According to GFN1-xTB (tight binding), Al3InP2As2 (Fmm2) has a conventional cell volume of 721.7 Å³ and a number of atoms in the cell of 32.
According to DFT (r2SCAN), lanthanum cobalt oxide (La4Co4O11) (Pm) has a volume of the conventional unit cell of 226.5 Å³ and a number of atoms in the cell of 19.